Simulation summary

We ran r2SCAN+rVV10 with HSE06 band edges on ZrSe2 monolayer/NbC (100) (remark: this method failed a lab check: a barrier's change between two contacts, against spectra) and found that its Schottky barrier to the conduction band is 0.222 eV and its Schottky barrier to the valence band is 0.820 eV.

We ran r2SCAN+rVV10 with HSE06 band edges on Fm-3m TiN(100) on P-421m BaTe3(100) (remark: this method failed a lab check: a barrier's change between two metals on one substrate) and found that its Schottky barrier to the conduction band is 0.853 eV and its Schottky barrier to the valence band is 0.530 eV.

We ran r2SCAN+rVV10 with HSE06 band edges on PtSe2 monolayer/NbN (100) (remark: this method failed a lab check: a barrier's change between two contacts, against spectra) and found that its Schottky barrier to the conduction band is 0.629 eV and its Schottky barrier to the valence band is 1.112 eV.

We ran r2SCAN with HSE06 band edges on AlAs (001) covered by TiN (remark: this method failed a lab check: a barrier's change between two contacts on one III–V crystal; this method failed a lab check: a barrier's change between two nitrides or other such compounds on Si or Ge) and found that its Schottky barrier to the conduction band is 1.12 eV and its Schottky barrier to the valence band is 0.872 eV.

We ran r2SCAN+rVV10 with HSE06 band edges on Ag2F (10-10) (P-3m1) deposited on GeO2 (100) (P42/mnm) (remark: this method failed a lab check: a barrier's change between two metals on one substrate) and found that its Schottky barrier to the conduction band is 0.205 eV and its Schottky barrier to the valence band is 3.54 eV.

When Ag (111) (Fm-3m) deposited on RbTmO2 (0001) (R-3m) is calculated with r2SCAN+rVV10 with HSE06 band edges (remark: this method failed a lab check: a barrier's change between two metals on one substrate; 4f levels left out), the Schottky barrier to the conduction band is 4.37 eV and the Schottky barrier to the valence band is 0.746 eV.

We ran r2SCAN with hybrid band edges on Sc0.7Mg0.3O1.35 deposited on WS2 monolayer (remark: a learned potential made the glass; this method failed its lab check) and found that its conduction band offset (CBO, Sc0.7Mg0.3O1.35 relative to WS2) is 2.591 eV and its valence band offset (VBO, hole barrier) is 1.164 eV.

We ran r2SCAN+rVV10 with HSE06 band edges on Cr2AlC (0001) (P63/mmc) deposited on AlPO4 (0001) (P3121) (remark: this method failed a lab check: a barrier's change between two metals on one substrate) and found that its Schottky barrier to the conduction band is 2.32 eV and its Schottky barrier to the valence band is 5.52 eV.

When MgPd (100) (Pm-3m) deposited on BaTe2 (112) (I4/mcm) is calculated with r2SCAN+rVV10 with HSE06 band edges (remark: this method failed a lab check: a barrier's change between two metals on one substrate), the Schottky barrier to the conduction band is 0.565 eV and the Schottky barrier to the valence band is 0.515 eV.

When monolayer Sb2Te3 on Mo(111) is calculated with r2SCAN+rVV10 with HSE06 band edges (remark: the sheet didn't stay whole; this method failed a lab check: a barrier's change between two contacts, against spectra), the Schottky barrier to the conduction band is -0.556 eV and the Schottky barrier to the valence band is 1.29 eV.

We ran r2SCAN+rVV10 with HSE06 band edges on Ta (110) (Im-3m) deposited on SiO2 (100) (P41212) (remark: this method failed a lab check: a barrier's change between two metals on one substrate) and found that its Schottky barrier to the conduction band is 2.75 eV and its Schottky barrier to the valence band is 4.81 eV.

When 4H-SiC (000-1) covered by Ru is calculated with r2SCAN with HSE06 band edges (remark: this method failed its lab check), the Schottky barrier to the conduction band is 1.29 eV and the Schottky barrier to the valence band is 1.85 eV.

We ran r2SCAN+rVV10 with HSE06 band edges on Hf (10-10) (P63/mmc) deposited on ZnO (10-10) (P63mc) (remark: this method failed a lab check: a barrier's change between two metals on one substrate) and found that its Schottky barrier to the conduction band is -0.11 eV and its Schottky barrier to the valence band is 2.63 eV.

When Ag (111) (Fm-3m) deposited on MgSiN2 (100) (Pna21), lattice match 2 is calculated with r2SCAN+rVV10 with HSE06 band edges (remark: this method failed a lab check: a barrier's change between two metals on one substrate), the Schottky barrier to the conduction band is 3.46 eV and the Schottky barrier to the valence band is 2.13 eV.

We ran r2SCAN+rVV10 with HSE06 band edges on Fm-3m Yb(111) on R-3m YOF(0001) (remark: this method failed a lab check: a barrier's change between two metals on one substrate) and found that its Schottky barrier to the conduction band is 1.13 eV and its Schottky barrier to the valence band is 5.53 eV.

When Ti0.9Sr0.1O1.9 deposited on GaN is calculated with r2SCAN with hybrid band edges (remark: a learned potential made the glass; this method failed a lab check: barrier for electrons), the conduction band offset (CBO, Ti0.9Sr0.1O1.9 relative to GaN) is 0.628 eV.

We ran r2SCAN+rVV10 with HSE06 band edges on TiN (001) on MgO (001) and found that its Schottky barrier to the conduction band is 2.78 eV.

When ScTaO4 deposited on GaN is calculated with r2SCAN with hybrid band edges (remark: a learned potential made the glass; this method failed a lab check: barrier for electrons), the conduction band offset (CBO, ScTaO4 relative to GaN) is 1.58 eV.

We ran r2SCAN with HSE06 band edges on TaB2 on GaSb(001) (remark: this method failed a lab check: a barrier's change between two contacts on one III–V crystal; this method failed a lab check: a barrier's change between two nitrides or other such compounds on Si or Ge) and found that its Schottky barrier to the conduction band is 0.285 eV and its Schottky barrier to the valence band is 0.252 eV.

When GaS monolayer/Au (110) is calculated with r2SCAN+rVV10 with HSE06 band edges (remark: this method failed a lab check: a barrier's change between two contacts, against spectra), the Schottky barrier to the conduction band is 0.678 eV and the Schottky barrier to the valence band is 2.60 eV.

We ran r2SCAN+rVV10 with HSE06 band edges on Co (0001) (P63/mmc) deposited on InAs (110) (F-43m) (remark: this method failed a lab check: a barrier's change between two metals on one substrate) and found that its Schottky barrier to the conduction band is -0.50 eV and its Schottky barrier to the valence band is 0.79 eV.

We ran r2SCAN+rVV10 with HSE06 band edges on I-4 Ni3P(110) on F-43m SiGe(110) (remark: this method failed a lab check: a barrier's change between two metals on one substrate) and found that its Schottky barrier to the conduction band is 0.75 eV and its Schottky barrier to the valence band is 0.26 eV.

When Sr (0001) (P63/mmc) deposited on ZrCl2 (0001) (R3m) is calculated with r2SCAN+rVV10 with HSE06 band edges (remark: this method failed a lab check: a barrier's change between two metals on one substrate), the Schottky barrier to the conduction band is 0.51 eV and the Schottky barrier to the valence band is 0.86 eV.

When Ta(110) on MgAl2O4(001) (spinel structure) is calculated with r2SCAN+rVV10 with HSE06 band edges, the Schottky barrier to the conduction band is 2.93 eV.